Calculated properties

HfOSe [P213, no. 198] / r²SCAN / strongest Raman line: 196 cm-1 / strongest Raman line percent of area: 31 / strongest Raman line efficiency: 680 ×10⁻⁹ per cm per sr / total Raman efficiency: 2200 ×10⁻⁹ per cm per sr / mean electronic permittivity: 7.56
ZnSr2SbAs [Cmc21, no. 36] / r²SCAN+rVV10 and r²SCAN / strongest Raman line: 144 cm-1 / strongest Raman line percent of area: 13 / strongest Raman line efficiency: 550 ×10⁻⁹ per cm per sr / total Raman efficiency: 4300 ×10⁻⁹ per cm per sr / mean electronic permittivity: 9.07
Mo3Na2Te3O16 [C2, no. 5] / r²SCAN / strongest Raman line: 215 cm-1 / strongest Raman line percent of area: 8 / strongest Raman line efficiency: 360 ×10⁻⁹ per cm per sr / total Raman efficiency: 4300 ×10⁻⁹ per cm per sr / mean electronic permittivity: 4.19
half-Heusler HfPdSn [F-43m] / r²SCAN / strongest Raman line: 151 cm-1 / strongest Raman line percent of area: 83 / strongest Raman line efficiency: 8100 ×10⁻⁹ per cm per sr / total Raman efficiency: 9800 ×10⁻⁹ per cm per sr / mean electronic permittivity: 17.29
AgMg2InS4 [I-42m] / r²SCAN / strongest Raman line: 316 cm-1 / strongest Raman line percent of area: 29 / strongest Raman line efficiency: 610 ×10⁻⁹ per cm per sr / total Raman efficiency: 2100 ×10⁻⁹ per cm per sr / mean electronic permittivity: 4.82
Li5Rb2B7O14 [Ama2, no. 40] / r²SCAN / strongest Raman line: 1518 cm-1 / strongest Raman line percent of area: 10 / strongest Raman line efficiency: 5.5 ×10⁻⁹ per cm per sr / total Raman efficiency: 53 ×10⁻⁹ per cm per sr / mean electronic permittivity: 2.44
Ga2PbO4 [Ama2, no. 40] / r²SCAN / strongest Raman line: 79 cm-1 / strongest Raman line percent of area: 27 / strongest Raman line efficiency: 140 ×10⁻⁹ per cm per sr / total Raman efficiency: 500 ×10⁻⁹ per cm per sr / mean electronic permittivity: 3.86
chalcopyrite SnBeP2 / r²SCAN / strongest Raman line: 312 cm-1 / strongest Raman line percent of area: 49 / strongest Raman line efficiency: 10000 ×10⁻⁹ per cm per sr / total Raman efficiency: 21000 ×10⁻⁹ per cm per sr / mean electronic permittivity: 9.81
GaIn3P4 [P-43m, no. 215] / r²SCAN / strongest Raman line: 308 cm-1 / strongest Raman line percent of area: 50 / strongest Raman line efficiency: 980 ×10⁻⁹ per cm per sr / total Raman efficiency: 2000 ×10⁻⁹ per cm per sr / mean electronic permittivity: 9.72
Mg2AsN3 [Cmc21, no. 36] / r²SCAN / strongest Raman line: 838 cm-1 / strongest Raman line percent of area: 33 / strongest Raman line efficiency: 140 ×10⁻⁹ per cm per sr / total Raman efficiency: 430 ×10⁻⁹ per cm per sr / mean electronic permittivity: 4.40
Sn3SrS4 [Pm, no. 6] / r²SCAN+rVV10 and r²SCAN / strongest Raman line: 177 cm-1 / strongest Raman line percent of area: 31 / strongest Raman line efficiency: 22000 ×10⁻⁹ per cm per sr / total Raman efficiency: 70000 ×10⁻⁹ per cm per sr / mean electronic permittivity: 10.96
B8O [Cm, no. 8] / r²SCAN / strongest Raman line: 1172 cm-1 / strongest Raman line percent of area: 18 / strongest Raman line efficiency: 170 ×10⁻⁹ per cm per sr / total Raman efficiency: 950 ×10⁻⁹ per cm per sr / mean electronic permittivity: 6.35
chalcopyrite GaAlAs2 [I-42d] / r²SCAN / strongest Raman line: 248 cm-1 / strongest Raman line percent of area: 26 / strongest Raman line efficiency: 470 ×10⁻⁹ per cm per sr / total Raman efficiency: 1800 ×10⁻⁹ per cm per sr / mean electronic permittivity: 9.65
Ge8Se7S [P-1, no. 2] / r²SCAN+rVV10 and r²SCAN / strongest Raman line: 180 cm-1 / strongest Raman line percent of area: 14 / strongest Raman line efficiency: 10000 ×10⁻⁹ per cm per sr / total Raman efficiency: 73000 ×10⁻⁹ per cm per sr / mean electronic permittivity: 12.39
ZnMgS2 [P-4m2, no. 115] / r²SCAN / strongest Raman line: 109 cm-1 / strongest Raman line percent of area: 73 / strongest Raman line efficiency: 34 ×10⁻⁹ per cm per sr / total Raman efficiency: 46 ×10⁻⁹ per cm per sr / mean electronic permittivity: 4.53
PbSrGeO4 [P212121, no. 19] / r²SCAN / strongest Raman line: 239 cm-1 / strongest Raman line percent of area: 13 / strongest Raman line efficiency: 99 ×10⁻⁹ per cm per sr / total Raman efficiency: 780 ×10⁻⁹ per cm per sr / mean electronic permittivity: 3.97
cubic silicon nitride / r²SCAN / strongest Raman line: 527 cm-1 / strongest Raman line percent of area: 46 / strongest Raman line efficiency: 23 ×10⁻⁹ per cm per sr / total Raman efficiency: 50 ×10⁻⁹ per cm per sr / mean electronic permittivity: 4.90 [experiment: Si3N4 (amorphous): electronic permittivity = 3.8]
Cu3TeS3Cl [R3m] / r²SCAN / strongest Raman line: 353 cm-1 / strongest Raman line percent of area: 49 / strongest Raman line efficiency: 29000 ×10⁻⁹ per cm per sr / total Raman efficiency: 60000 ×10⁻⁹ per cm per sr / mean electronic permittivity: 8.84
M'-type yttrium tantalate / r²SCAN / strongest Raman line: 815 cm-1 / strongest Raman line percent of area: 28 / strongest Raman line efficiency: 200 ×10⁻⁹ per cm per sr / total Raman efficiency: 730 ×10⁻⁹ per cm per sr / mean electronic permittivity: 4.30
rooseveltite (bismuth(III) arsenate) / r²SCAN / strongest Raman line: 838 cm-1 / strongest Raman line percent of area: 18 / strongest Raman line efficiency: 260 ×10⁻⁹ per cm per sr / total Raman efficiency: 1500 ×10⁻⁹ per cm per sr / mean electronic permittivity: 4.55
La2ZnTi2O8 [P-4m2] / r²SCAN / strongest Raman line: 292 cm-1 / strongest Raman line percent of area: 17 / strongest Raman line efficiency: 310 ×10⁻⁹ per cm per sr / total Raman efficiency: 1800 ×10⁻⁹ per cm per sr / mean electronic permittivity: 4.80
orthorhombic lanthanum lutetium oxide / r²SCAN / strongest Raman line: 370 cm-1 / strongest Raman line percent of area: 15 / strongest Raman line efficiency: 69 ×10⁻⁹ per cm per sr / total Raman efficiency: 460 ×10⁻⁹ per cm per sr / mean electronic permittivity: 4.36
SnB2O3F2 [P31m, no. 157] / r²SCAN+rVV10 and r²SCAN / strongest Raman line: 127 cm-1 / strongest Raman line percent of area: 27 / strongest Raman line efficiency: 32 ×10⁻⁹ per cm per sr / total Raman efficiency: 120 ×10⁻⁹ per cm per sr / mean electronic permittivity: 3.32
CaC2O4 [Pmna] / r²SCAN / strongest Raman line: 1467 cm-1 / strongest Raman line percent of area: 15 / strongest Raman line efficiency: 27 ×10⁻⁹ per cm per sr / total Raman efficiency: 180 ×10⁻⁹ per cm per sr / mean electronic permittivity: 2.22